At the r2SCAN meta-GGA level, CuPt7 (Fm-3m) (temp. 300 K) (remark: metallic, and in good metals electrons carry most of the heat; the lattice part leaves out scattering by electrons, so may be too high) shows an electronic part of the thermal conductivity at 300 K derived from the electrical resistivity via the W–F law of 76 W/(m·K), a lattice thermal conductivity κL of 4.7 W/(m·K), an isotopically pure lattice thermal conductivity of 4.7 W/(m·K), a lattice thermal conductivity at a grain size of 100 nm of 3.7 W/(m·K), a phonon thermal diffusivity of 1.7 mm²/s, a volumetric heat capacity at constant volume of 2.70 MJ/(m³ K) and a heat-capacity-weighted anharmonic phonon linewidth as a percentage of frequency of 1.8.
At the r2SCAN meta-GGA level, CuSr2Ge3 (Fmmm) (remark: metallic, and in good metals electrons carry most of the heat) shows an electronic part of the thermal conductivity at 300 K derived from the electrical resistivity via the W–F law of 13 W/(m·K), a K/μ of 1.27, a longitudinal wave speed cL of 4.75 km s⁻¹, a transverse sound velocity of 2.94 km s⁻¹, an average speed of sound of 3.25 km s⁻¹, a Debye temperature of 336 K and a κ_min of 0.71 W/(m·K).
At the r2SCAN meta-GGA level, Ga2Cd2Sr (I4/mmm) (remark: metallic, and in good metals electrons carry most of the heat) shows an electronic part of the thermal conductivity at 300 K derived from the electrical resistivity via the W–F law of 62 W/(m·K), a K/μ of 1.59, a longitudinal wave speed cL of 3.88 km s⁻¹, a transverse sound velocity of 2.27 km s⁻¹, an average speed of sound of 2.52 km s⁻¹, a Debye temperature of 262 K and a κ_min of 0.57 W/(m·K).
According to r2SCAN meta-GGA, InAu2Zr3 (P4/mmm) (remark: metallic, and in good metals electrons carry most of the heat) has an electronic part of the thermal conductivity at 300 K derived from the electrical resistivity via the W–F law of 21 W/(m·K), a K/μ of 2.86, a longitudinal wave speed cL of 3.95 km s⁻¹, a transverse sound velocity of 1.93 km s⁻¹, an average speed of sound of 2.17 km s⁻¹, a Debye temperature of 236 K and a κ_min of 0.58 W/(m·K).